DFT results

Q: What does WC give for tetragonal CdVO$_{3}$ (space group I4/mcm, #140) (remark: another spin order may be lower)?
A: The magnetic moment is 0.94 μB per formula unit.

Q: What does r2SCAN give for tetragonal Co$_{3}$Ga$_{2}$ (space group P4/mmm, #123) (remark: doubtful)?
A: The total spin moment is 2.93 μB per formula unit.

Q: What does r2SCAN give for orthorhombic LaPb (space group Pmmm, #47)?
A: The magnetic moment per formula unit is 0.00 μB.

Task: estimate the r2SCAN result for orthorhombic La$_{7}$Pb$_{3}$O$_{2}$ (space group Cmmm, #65).
Answer: total magnetic moment 0.00 μB/formula unit

Q: What does PBEsol give for hexagonal Ti$_{4}$Cr$_{2}$AlC$_{5}$ (space group P6$_{3}$/mmc, #194) (remark: the magnetic order is undecided)?
A: The net magnetic moment is 0.00 μB per formula unit.

Task: estimate the r2SCAN result for orthorhombic AgTaS$_{3}$ (space group Cmcm, #63).
Answer: total magnetic moment 0.00 μB/formula unit

Task: estimate the r2SCAN result for CePd6Bi (space group P4/mmm, #123).
Answer: total magnetic moment 0.00 μB/formula unit

Task: estimate the HSE06 result for Sr2Mn2BiAs3 (space group Imm2).
Answer: total magnetic moment 0.00 μB/formula unit